DFT results

* WMoSe2Te2 (Cm, #8), two-dimensional crystal, 1 monolayer: HSE06+D3 E_vac − E_VBM 5.26 eV
* SrLuSb (I4/mmm): PBEsol density of states N(E) averaged over approximately EF ± 0.2 eV 1.090 states/eV per atom, G_Hill 26.23 GPa, isotropic Young's modulus in the Voigt–Reuss–Hill (VRH) scheme 65.95 GPa, elastic modulus C11 76.90 GPa, elastic modulus C12 32.13 GPa, elastic modulus C13 24.37 GPa
* BaSr4Ca (C2/m, #12): r2SCAN mean atomic volume 56.3 Å3/atom
* La2AgAu6 (P-3m1, #164): r2SCAN position of the reflectivity dip 400 nm, dip reflectance 34 %
* MgSc2SnO6 (R3), at 12 GPa: MACE-MPA-0 (machine-learned potential) mean atomic volume 11.1 Å3/atom
* NaTl3Br4 (Cmmm, #65), under uniaxial strain of +2% in the [010] direction: PBEsol lowest zone-center optical phonon frequency (negative if imaginary) 23.74 cm^-1, mean clamped-ion dielectric constant 4.713, static refractive index n(0) averaged over directions 2.171
* TiFeNiIr (Pmmm, #47): r2SCAN mean Bader basin volume V_Bader of Ti 8.8 Å³, mean Bader basin volume V_Bader of Fe 11.4 Å³, mean Bader basin volume V_Bader of Ni 12.4 Å³, mean Bader basin volume V_Bader of Ir 19.2 Å³
* LiH2N (P-42_1m, #113): r²SCAN+D3(BJ) lowest zone-center optical phonon frequency (negative if imaginary) 231.3 cm^-1
* amorphous Co80Ta20: r2SCAN (remark: a learned potential made the glass) volumetric mass density 11.3 g/cm³
* antipolar orthorhombic HfO2: HSE06+D3 theoretical lowest direct bandgap 6.19 eV, crystal density 10.74 g/cm³, energy above the lowest-energy combination of other phases 7 meV atom⁻¹ [experiment: HfO2 (phase not stated): smallest direct gap 5.9 eV, density 10.01 g/cm³]
* Fr2LuAgBr6 (Fm-3m, #225), under uniaxial strain of +1.5% in the [110] direction: r2SCAN (remark: without LO-TO splitting) highest optical phonon frequency at Γ 182 cm^-1
* GaGeTe3 (Cmc2_1, #36): r²SCAN+rVV10 imaginary dielectric function ε2 (interband only) at 3 eV 19, imaginary dielectric function ε2 (interband only) at 5 eV 8.6
* Ca4YO(BO3)3 (Cm, #8): r2SCAN Raman shift of the strongest line 940 cm^-1, percentage contribution of the strongest mode to the total integrated Raman intensity 14, absolute Raman scattering efficiency of the strongest line 11 ×10⁻⁹ per cm per sr, Raman efficiency summed over all modes 78 ×10⁻⁹ per cm per sr, average electronic dielectric constant 3.02
* HgBe2Te3 (Pmn2_1, #31): r²SCAN+rVV10 magnetization M 0.00 μB/atom
* Rb3KCu2As2 (Pm, #6): HSE06 theoretical band gap 1.68 eV
* Ce2Au2SiGe (P3m1), 1 + 1 superlattice: TM (remark: doubtful: it includes the strain energy of another functional's geometry) heat of formation -0.74 eV atom⁻¹
* La11Fe4Ga9 (Cmmm, #65): r2SCAN mean Bader effective charge QB of La 1.12 e, mean Bader effective charge QB of Fe -0.72 e, mean Bader effective charge QB of Ga -1.05 e
* Mg3Al (P6_3/mmc, #194): r2SCAN Vzz(Mg) 0.18 ×10²¹ V/m², asymmetry parameter of the electric field gradient at Mg 0.95, magnitude of CQ(Mg) 0.875 MHz, highest ν_NQR(Mg) 0.233 MHz, Vzz(Al) 0.02 ×10²¹ V/m²
* Na6MnSe4 (P6_3mc, #186): r²SCAN+rVV10 root-mean-square displacement of Na along one axis at 298 K 0.163 angstrom, root-mean-square displacement of Mn along one axis at 298 K 0.120 angstrom, root-mean-square displacement of Se along one axis at 298 K 0.132 angstrom
* TiRu2O6 (C2/m, #12): r2SCAN theoretical band gap 0.00 eV
* K2Li4LaAcAs4 (C2/m, #12), +1% biaxial (001) strain at constant perpendicular cell length: r2SCAN lowest zone-center optical phonon frequency (negative if imaginary) 67.51 cm^-1, mean clamped-ion dielectric constant 7.684, static refractive index n(0) averaged over directions 2.772
* Y4PdAu2Zn (R-3m, #166): vdW-DF-cx density of states N(E) averaged over approximately EF ± 0.2 eV 0.593 states/eV per atom
* Cs8MoAs14S4 (C2, #5): HSE06 theoretical band gap 0.66 eV
* amorphous Ga0.8La0.2O1.5 on 4H-SiC: r²SCAN with hybrid band edges (remark: a learned potential made the glass) ΔEv (4H-SiC relative to Ga0.8La0.2O1.5) 2.38 eV
* ZrPt2Si2 (P4/nmm, #129): r2SCAN elastic stiffness constant C11 263 GPa, elastic stiffness constant C12 139 GPa, elastic stiffness constant C13 148 GPa, elastic stiffness constant C33 329 GPa, elastic stiffness constant C44 83.0 GPa, elastic stiffness constant C66 42.3 GPa
* La4Co3MnO12 (P-1, #2): r2SCAN heat of formation -2.69 eV atom⁻¹
* CdCl2 (0001) (R-3m) on Ag2ZnSiS4 (010) (Pc): r²SCAN+rVV10 with HSE06 band edges ΔEv (CdCl2 relative to Ag2ZnSiS4) -2.28 eV, ΔEc (CdCl2 relative to Ag2ZnSiS4) -0.396 eV
* BaPtH6 (R-3m, #166): r2SCAN mean Bader effective charge QB of Ba 1.58 e, mean Bader effective charge QB of Pt 0.07 e, mean Bader effective charge QB of H -0.28 e
* ScPtAu8 (P4/m, #83): r2SCAN magnetization M 0.00 μB/atom
* La3Pd4Pt2Si6 (P4mm, #99): r2SCAN N(EF) including spin-orbit coupling 0.49 per eV per atom
* Sr3CoRhO6 (C2/c): HSE06 max abs(m) in Co atomic spheres 2.66 Bohr magnetons, max abs(m) in Rh atomic spheres 0.57 Bohr magnetons
* BaLa2Cu (P4mm, #99): PET-MAD-S 1.6 (machine-learned potential) elastic modulus C44 11.75 GPa, Voigt-Reuss-Hill Poisson ratio ν_VRH 0.305, longitudinal sound velocity vl (polycrystalline) 2.588 km s⁻¹, polycrystalline transverse sound velocity 1.371 km s⁻¹, θD from elastic constants 141.1 K